DFT results

We ran DFT-HSE06 on monoclinic Cu2Na3KAs2 (#6) and found that its mean distance from Na to its 15 nearest neighbours is 3.430 Å and its mean distance from K to its 15 nearest neighbours is 3.446 Å.